Calculated properties

trigonal CsNaAg2Se2 (P-3m1) | HSE | volume of the conventional unit cell: 163.3 Å³ | number of formula units Z: 1
monoclinic TlSeO3F (P21/m) | r2SCAN+D3(BJ)-ATM | volume of the conventional unit cell (12 atoms): 192.2 Å³ | volume per atom: 16.02 Å³
rhombohedral BaPdGe2 (R-3m) | AM05 | volume of the conventional unit cell (hexagonal axes): 278.9 Å³ | number of formula units Z: 3
rhombohedral KLaTe2 (R-3m) | PET-OMat-S (machine-learned potential) | volume of the conventional unit cell (hexagonal axes, 12 atoms): 476.5 Å³
rhombohedral CaPbTl2Se2Br2 (R3m) | rev-vdW-DF2 | volume of the conventional unit cell (hexagonal axes): 768.4 Å³ | number of atoms in the cell: 24
monoclinic Sr2MgPbTe4 (P2/m) | GGA-PBEsol | volume of the conventional unit cell: 263.9 Å³ | number of atoms in the cell: 8 | volume per atom: 32.99 Å³
orthorhombic KInSe (Cmcm) | BEEF-vdW | volume of the conventional unit cell: 408.5 Å³ | number of atoms in the cell: 12
orthorhombic BaSrPt4GeSb3 (I212121) | r²SCAN | volume of the conventional unit cell (Z = 4): 918.4 Å³ | volume per atom: 22.96 Å³